{"compound": "tetragonal Pb3Y2O2", "space_group": "I4/mmm", "method": "r2SCAN", "shear modulus [GPa]": 35, "Young's modulus of elasticity [GPa]": 89}
{"compound": "monoclinic ordered Cs2Te1.5S1.5", "space_group": "P21", "method": "r2SCAN+rVV10", "shear modulus [GPa]": 9, "Young's modulus of elasticity [GPa]": 22}
{"compound": "MgNbNi2Sn2", "space_group": "R3m", "method": "r2SCAN", "shear modulus [GPa]": 55.3, "Young's modulus of elasticity [GPa]": 143, "transverse contraction ratio": 0.29, "crystal density [g/cc]": 7.21, "bulk modulus [GPa]": 114, "A_U": 0.11}
{"compound": "tetragonal BePt4Pd6Co4", "space_group": "I4/mmm", "method": "PBEsol", "shear modulus [GPa]": 88, "Young's modulus of elasticity [GPa]": 233}
{"compound": "orthorhombic Ba3Sb2O", "space_group": "Pbam", "method": "r2SCAN+rVV10", "shear modulus [GPa]": 21.5, "Young's modulus of elasticity [GPa]": 53.7, "transverse contraction ratio": 0.25, "crystal density [g/cc]": 5.55, "bulk modulus [GPa]": 35.1, "A_U": 0.14}
{"compound": "hexagonal Ga3Zr3C5", "space_group": "P63/mmc", "method": "PBEsol", "shear modulus [GPa]": 145, "Young's modulus of elasticity [GPa]": 347}
{"compound": "monoclinic BiLa6As5", "space_group": "C2/m", "method": "r2SCAN+rVV10", "shear modulus [GPa]": 41.4, "Young's modulus of elasticity [GPa]": 103, "transverse contraction ratio": 0.25, "crystal density [g/cc]": 6.42, "bulk modulus [GPa]": 67.6, "A_U": 0.88}
{"compound": "triclinic potassium amidozincate", "space_group": "P-1", "measured": "density = 1.98 g/cm³ (single crystal, measured density)", "method": "r2SCAN", "shear modulus [GPa]": 6.8, "Young's modulus of elasticity [GPa]": 18.2, "transverse contraction ratio": 0.33, "crystal density [g/cc]": 2.05, "bulk modulus [GPa]": 17.0, "A_U": 3.8}
{"compound": "Mg2MnAl3", "space_group": "Cmcm", "method": "r2SCAN", "shear modulus [GPa]": 56.8, "Young's modulus of elasticity [GPa]": 134, "transverse contraction ratio": 0.18, "crystal density [g/cc]": 2.97, "bulk modulus [GPa]": 70.5, "A_U": 0.08}
{"compound": "monoclinic caesium magnesium phosphate", "space_group": "P21/c", "method": "r2SCAN", "shear modulus [GPa]": 17.0, "Young's modulus of elasticity [GPa]": 44.8, "transverse contraction ratio": 0.32, "crystal density [g/cc]": 3.50, "bulk modulus [GPa]": 39.1, "A_U": 1.1}
{"compound": "orthorhombic ZnBeC2N4", "space_group": "I212121", "method": "r2SCAN", "shear modulus [GPa]": 35, "Young's modulus of elasticity [GPa]": 93}
{"compound": "ZnAlAsS", "space_group": "Pca21", "method": "r2SCAN", "shear modulus [GPa]": 39, "Young's modulus of elasticity [GPa]": 100}
{"compound": "vacancy-ordered double perovskite cesium hexachlorotellurate", "measured": "density = 3.51 g/cm³ (cubic)", "method": "r2SCAN+rVV10", "shear modulus [GPa]": 8.8, "Young's modulus of elasticity [GPa]": 22.3, "transverse contraction ratio": 0.26, "crystal density [g/cc]": 3.61, "bulk modulus [GPa]": 15.8, "A_U": 0.40}
{"compound": "tetragonal RuMo3V2", "space_group": "I41/amd", "method": "r2SCAN", "shear modulus [GPa]": 115, "Young's modulus of elasticity [GPa]": 300, "transverse contraction ratio": 0.31, "crystal density [g/cc]": 9.39, "bulk modulus [GPa]": 259, "A_U": 0.26}
{"compound": "triclinic W2CuTbO8", "space_group": "P-1", "method": "r2SCAN", "shear modulus [GPa]": 47.9, "Young's modulus of elasticity [GPa]": 127, "transverse contraction ratio": 0.33, "crystal density [g/cc]": 8.05, "bulk modulus [GPa]": 121, "A_U": 0.45}
{"compound": "GdCu2Si2", "space_group": "I4/mmm", "method": "r2SCAN", "shear modulus [GPa]": 80.3, "Young's modulus of elasticity [GPa]": 198, "transverse contraction ratio": 0.23, "crystal density [g/cc]": 7.17, "bulk modulus [GPa]": 123, "A_U": 0.17}
{"compound": "CsCu2Sc3Se6", "space_group": "C2/m", "method": "r2SCAN", "shear modulus [GPa]": 28, "Young's modulus of elasticity [GPa]": 70}
{"compound": "TiNbO4", "space_group": "C2/m", "method": "r2SCAN+U", "shear modulus [GPa]": 105, "Young's modulus of elasticity [GPa]": 275}
{"compound": "BaAu2Al", "space_group": "Pnma", "method": "r2SCAN", "shear modulus [GPa]": 19.6, "Young's modulus of elasticity [GPa]": 53.0, "transverse contraction ratio": 0.35, "crystal density [g/cc]": 9.28, "bulk modulus [GPa]": 60.1, "A_U": 0.86}
{"compound": "orthorhombic ZnAg2F4", "space_group": "Pbam", "method": "PBEsol", "shear modulus [GPa]": 19, "Young's modulus of elasticity [GPa]": 52}
{"compound": "tetragonal Ca2Sr2P2O", "space_group": "I4/mmm", "method": "r2SCAN", "shear modulus [GPa]": 46, "Young's modulus of elasticity [GPa]": 110}
{"compound": "Ti6VAl5", "space_group": "P2/m", "method": "r2SCAN", "shear modulus [GPa]": 67.1, "Young's modulus of elasticity [GPa]": 168, "transverse contraction ratio": 0.25, "crystal density [g/cc]": 4.05, "bulk modulus [GPa]": 114, "A_U": 1.8}
{"compound": "orthorhombic Zn2Mg10Sr", "space_group": "Fmmm", "method": "r2SCAN", "shear modulus [GPa]": 25.2, "Young's modulus of elasticity [GPa]": 62.4, "transverse contraction ratio": 0.24, "crystal density [g/cc]": 2.58, "bulk modulus [GPa]": 39.5, "A_U": 0.28}
{"compound": "orthorhombic TiPt2O6", "space_group": "Pnnm", "method": "r2SCAN", "shear modulus [GPa]": 105, "Young's modulus of elasticity [GPa]": 274}